Simulation summary

Ba2SiS4 (P21/m, #11), 300 K / r2SCAN+rVV10 / phonon thermal conductivity in the a direction inside one 100 nm grain: 0.84 W/mK / lattice contribution to the thermal conductivity along b within one grain of size 100 nm: 1.1 W/mK / c-axis lattice thermal conductivity of a single 100 nm grain: 1.1 W/mK